First-principles data

TmAu₄ (I4/m, #87) by r²SCAN -> 400–700 nm absorption cross section per volume of a sphere in water in the small-particle limit 17 μm²/μm³, 700–1350 nm absorption cross section per volume of a sphere in water in the small-particle limit 4.3 μm²/μm³
TiVMoAl (F4̄3m, #216) by r²SCAN -> 400–700 nm absorption cross section per volume of a sphere in water in the small-particle limit 9.4 μm²/μm³, 700–1350 nm absorption cross section per volume of a sphere in water in the small-particle limit 3.6 μm²/μm³